DFT results

* Mo2Cr4Mn5 (space group R-3m): DFT-PBEsol unit-cell volume (hexagonal axes, Z = 3) 384.1 Å³
* Sn2ZrPbO6 (space group Fm-3m, no. 225): DFT-r2SCAN unit-cell volume 585.9 Å³, number of formula units Z 4
* Sn5Si9 (space group R3m, no. 160): PET-OMAD-S (machine-learned potential) unit-cell volume (hexagonal axes, 42 atoms) 1035 Å³, volume per atom 24.65 Å³
* chalcopyrite cadmium germanium phosphide (space group I-42d, no. 122): r2SCAN+rVV10 unit-cell volume (16 atoms) 355.2 Å³
* Li3Nb2BiO9 (space group P-3m1): DFT-HSE06 unit-cell volume 188.4 Å³, number of atoms in the cell 15, volume per atom 12.56 Å³
* ZnBeTe2 (space group P-4m2, no. 115): DFT-r2SCAN unit-cell volume (Z = 1) 102.1 Å³
* C8H18Cl3FeN2O6 (space group C2, no. 5): r2SCAN+U+rVV10 unit-cell volume 718.2 Å³, number of formula units Z 2
* KRb3Tl2I6 (space group C2, no. 5): DFT-PBEsol unit-cell volume (24 atoms) 1077 Å³
* Ag2CuAuF6 (space group P-1, no. 2): DFT-r2SCAN unit-cell volume (10 atoms) 136.0 Å³
* Mn3FeAl4 (space group P4/mmm, no. 123): MACE-MPA-0 (machine-learned potential) unit-cell volume 103.4 Å³, number of formula units Z 1
* Tl2In2Se3 (space group P2_1/c, no. 14): HSE06+D3 unit-cell volume 800.8 Å³, number of formula units Z 4, volume per atom 28.60 Å³
* SrAg2SnSe4 (space group I-42m, no. 121): DFT-PBEsol unit-cell volume (Z = 2) 415.5 Å³